cubic HgAuLu2 (#225)
functional: DFT-r2SCAN
magnetic moment: 0.00 μ_B/atom